DFT results

When C on the N site (C$_{\mathrm{N}}$) in β-Si$_{3}$N$_{4}$ (space group P6$_{3}$/m, No. 176) (crystallographic site 2c: x/a = 1/3, y/b = 2/3, z/c = 0.25) is calculated with HSE06, the emission width at 300 K (electron capture at charge 0) is 0.71 eV. When As on the Se site (As$_{\mathrm{Se}}$) in Ba$_{3}$P$_{2}$Se$_{8}$ (space group P2$_{1}$/c, No. 14) (Wyckoff 4e, x = 0.12, y = 0.55, z = 0.15) is calculated with r²SCAN+rVV10 with HSE06 band edges, the emission width at 300 K (electron capture at charge 0) is 0.36 eV.